Task: estimate the r2SCAN+rVV10 result for In9C20F18 (space group #1).
Answer: unit cell volume 1272 Å³, number of formula units Z 2 and volume per atom 13.53 Å³